| formula | symmetry | theory | average hole effective mass [m_0] |
|---|---|---|---|
| ZnTiF₆ | R3̄, rhombohedral | r2SCAN+U+rVV10, without spin-orbit coupling, averaged at 300 K, over all directions | 4.09 |
| Cs2AgScF6 | Fm-3m | r2SCAN+rVV10, without spin-orbit coupling, averaged at 300 K, over all directions | 4.41 |